DFT results

Compound, Method, Remark, Result
"a-B0.882N0.118:H (24 at.% H, ρ = 1.426 g/cm³)", r2SCAN+rVV10, a learned potential made the glass; this method failed its lab check; its conductivities tend to be low, kAF (T = 100 K) 0.244 W/m-K; kAF (T = 150 K) 0.364 W/m-K; kAF (T = 200 K) 0.469 W/m-K; kAF (T = 250 K) 0.556 W/m-K; kAF (T = 400 K) 0.725 W/m-K; kAF (T = 500 K) 0.787 W/m-K
amorphous C66Si34 at 2.610 g/cm³, r2SCAN+rVV10, a learned potential made the glass; this method failed its lab check; its conductivities tend to be low, kAF (T = 100 K) 0.453 W/m-K; kAF (T = 150 K) 0.720 W/m-K; kAF (T = 200 K) 0.913 W/m-K; kAF (T = 250 K) 1.05 W/m-K; kAF (T = 400 K) 1.26 W/m-K; kAF (T = 500 K) 1.32 W/m-K
amorphous aluminum silicon oxide (Al0.92Si0.08O1.54), r2SCAN+rVV10, a learned potential made the glass; this method failed its lab check; its conductivities tend to be low, kAF (T = 600 K) 1.93 W/m-K
amorphous C70Si23H7 at 2.629 g/cm³, r2SCAN+rVV10, a learned potential made the glass; this method failed its lab check; its conductivities tend to be low, kAF (T = 100 K) 0.404 W/m-K; kAF (T = 150 K) 0.658 W/m-K; kAF (T = 200 K) 0.862 W/m-K; kAF (T = 250 K) 1.02 W/m-K; kAF (T = 400 K) 1.30 W/m-K; kAF (T = 500 K) 1.40 W/m-K
amorphous titanium zirconium oxide (Ti0.62Zr0.38O2), r2SCAN+rVV10, a learned potential made the glass; this method failed its lab check; its conductivities tend to be low, kAF (T = 600 K) 1.34 W/m-K
"a-Se-Ge (43 at.% Ge, balance Se)", r2SCAN+rVV10, a learned potential made the glass; this method failed its lab check; its conductivities tend to be low, kAF (T = 100 K) 0.163 W/m-K; kAF (T = 150 K) 0.175 W/m-K; kAF (T = 200 K) 0.180 W/m-K; kAF (T = 250 K) 0.183 W/m-K; kAF (T = 400 K) 0.186 W/m-K; kAF (T = 500 K) 0.187 W/m-K
amorphous aluminum yttrium oxide (Al0.63Y0.37O1.5), r2SCAN+rVV10, a learned potential made the glass; this method failed its lab check; its conductivities tend to be low, kAF (T = 100 K) 0.469 W/m-K; kAF (T = 150 K) 0.682 W/m-K; kAF (T = 200 K) 0.839 W/m-K; kAF (T = 250 K) 0.953 W/m-K; kAF (T = 400 K) 1.14 W/m-K; kAF (T = 500 K) 1.20 W/m-K
amorphous Zr63Si23Ba14 oxide, r2SCAN+rVV10, a learned potential made the glass; this method failed its lab check; its conductivities tend to be low, kAF (T = 100 K) 0.380 W/m-K; kAF (T = 150 K) 0.522 W/m-K; kAF (T = 200 K) 0.622 W/m-K; kAF (T = 250 K) 0.694 W/m-K; kAF (T = 400 K) 0.808 W/m-K; kAF (T = 500 K) 0.844 W/m-K
"a-Te-Sb-In (12 at.% Sb and 11 at.% In, balance Te)", r2SCAN+rVV10, a learned potential made the glass; this method failed its lab check; its conductivities tend to be low, kAF (T = 100 K) 0.138 W/m-K; kAF (T = 150 K) 0.143 W/m-K; kAF (T = 200 K) 0.145 W/m-K; kAF (T = 250 K) 0.146 W/m-K; kAF (T = 400 K) 0.147 W/m-K; kAF (T = 500 K) 0.147 W/m-K
"a-Si0.167B0.333N0.5:H (40 at.% H, ρ = 1.727 g/cm³)", r2SCAN+rVV10, a learned potential made the glass; this method failed its lab check; its conductivities tend to be low, kAF (T = 100 K) 0.287 W/m-K; kAF (T = 150 K) 0.403 W/m-K; kAF (T = 200 K) 0.494 W/m-K; kAF (T = 250 K) 0.567 W/m-K; kAF (T = 400 K) 0.716 W/m-K; kAF (T = 500 K) 0.777 W/m-K
"a-Si0.722N0.278:H (10 at.% H, ρ = 2.243 g/cm³)", r2SCAN+rVV10, a learned potential made the glass; this method failed its lab check; its conductivities tend to be low, kAF (T = 600 K) 0.784 W/m-K
"a-Se-Ge-Sb (35 at.% Ge and 8 at.% Sb, balance Se)", r2SCAN+rVV10, a learned potential made the glass; this method failed its lab check; its conductivities tend to be low, kAF (T = 600 K) 0.171 W/m-K
amorphous silicon lanthanum oxide (Si0.76La0.24O1.88), r2SCAN+rVV10, a learned potential made the glass; this method failed its lab check; its conductivities tend to be low, kAF (T = 600 K) 0.823 W/m-K
amorphous indium zinc germanium oxide (In0.77Zn0.13Ge0.1O1.485), r2SCAN+rVV10, a learned potential made the glass; this method failed its lab check; its conductivities tend to be low, kAF (T = 600 K) 0.830 W/m-K
"a-HfMgZrON (17.6 at.% Hf, 15.3 at.% Mg, 6.3 at.% Zr, 56.6 at.% O and 4.3 at.% N)", r2SCAN+rVV10, a learned potential made the glass; this method failed its lab check; its conductivities tend to be low, kAF (T = 100 K) 0.402 W/m-K; kAF (T = 150 K) 0.577 W/m-K; kAF (T = 200 K) 0.707 W/m-K; kAF (T = 250 K) 0.800 W/m-K; kAF (T = 400 K) 0.946 W/m-K; kAF (T = 500 K) 0.990 W/m-K
"a-SiAlON (28.8 at.% Si, 10.7 at.% Al, 34.5 at.% O and 26 at.% N)", r2SCAN+rVV10, a learned potential made the glass; this method failed its lab check; its conductivities tend to be low, kAF (T = 100 K) 0.483 W/m-K; kAF (T = 150 K) 0.753 W/m-K; kAF (T = 200 K) 0.955 W/m-K; kAF (T = 250 K) 1.11 W/m-K; kAF (T = 400 K) 1.37 W/m-K; kAF (T = 500 K) 1.47 W/m-K